Crystal; Space group; Method; Result
tetragonal Al2CuTi; No. 123; PBEsol; "lowest optical-branch frequency at the BZ center (negative for an imaginary mode) 163.0 cm^-1; direction-averaged CLTE at room temperature 11.49 10⁻⁶/K; average Grüneisen parameter at room temperature 1.650; heat capacity Cp at room temperature 91.84 J/(mol K); 298.15 K entropy 102.72 J/(mol K)"
triclinic O12P3V2; No. 2; r2SCAN+U; "constant-volume heat capacity at 50 K 34 J/(mol K); constant-volume heat capacity at 100 K 97 J/(mol K); constant-volume heat capacity at 200 K 204 J/(mol K); constant-volume heat capacity at 298 K 270 J/(mol K); constant-volume heat capacity at 600 K 364 J/(mol K); constant-volume heat capacity at 1000 K 400 J/(mol K)"
Mn2Pd8Zn; C2/m; r2SCAN; "E_hull 24 meV atom⁻¹; cohesive energy per atom 4.07 eV/atom; D(EF) 0.48 per eV per atom; unrenormalized Sommerfeld coefficient γ0 12.5 mJ/(mol K²); ρ 10.51 g/cm³"
RbAgZrSeS2; P21/m; r2SCAN+rVV10; "constant-volume heat capacity at 50 K 54.0 J/(mol K); constant-volume heat capacity at 100 K 99.0 J/(mol K); constant-volume heat capacity at 200 K 132.0 J/(mol K); constant-volume heat capacity at 298 K 141.0 J/(mol K); constant-volume heat capacity at 600 K 147.6 J/(mol K); constant-volume heat capacity at 1000 K 148.8 J/(mol K)"